First-principles data

crystal  symmetry  case  functional  AMSET thermopower at 600 K for 10¹⁹ cm⁻³ hole doping [μV/K]  ratio of the maximum p-type power factor along the best axis to the worst-axis power factor at the same carrier concentration (AMSET, 600 K)
wurtzite-stannite Cu2ZnGeS4  Pmn2_1, #31  temperature: 600, bands: hse06, carriers: holes, doping: 19  AMSET without the carriers' screening of phonons (r2SCAN's bands fitted to HSE06's, with spin-orbit coupling)  400  1.5